{"compound": "a-B75N15Si10 (density 2.356 g/cm³)", "method": "r²SCAN+rVV10", "remark": "a learned potential made the glass; this method failed its lab check; its conductivities tend to be low", "600 K thermal conductivity by the Allen-Feldman (AF) method [W/mK]": 1.65}
{"compound": "a-Sb31As12Se52Te5", "method": "r²SCAN+rVV10", "remark": "a learned potential made the glass; this method failed its lab check; its conductivities tend to be low", "100 K thermal conductivity by the Allen-Feldman (AF) method [W/mK]": 0.147, "150 K thermal conductivity by the Allen-Feldman (AF) method [W/mK]": 0.156, "200 K thermal conductivity by the Allen-Feldman (AF) method [W/mK]": 0.160, "250 K thermal conductivity by the Allen-Feldman (AF) method [W/mK]": 0.162, "400 K thermal conductivity by the Allen-Feldman (AF) method [W/mK]": 0.164, "500 K thermal conductivity by the Allen-Feldman (AF) method [W/mK]": 0.164}
{"compound": "a-Si0.82Al0.18O1.319N0.394", "method": "r²SCAN+rVV10", "remark": "a learned potential made the glass; this method failed its lab check; its conductivities tend to be low", "600 K thermal conductivity by the Allen-Feldman (AF) method [W/mK]": 1.24}
{"compound": "a-C52H48 (density 1.693 g/cm³)", "method": "r²SCAN+rVV10", "remark": "a learned potential made the glass; this method failed its lab check; its conductivities tend to be low", "600 K thermal conductivity by the Allen-Feldman (AF) method [W/mK]": 1.17}